orthorhombic SnAlF7 (Cmcm, no. 63) by the RPA on a reaction (on r2SCAN's orbitals, with some energies from r2SCAN) (remark: from its rivals and with the correction of another form of a product) → mean voltage with Li down to 1.5 V by the RPA 3.23 V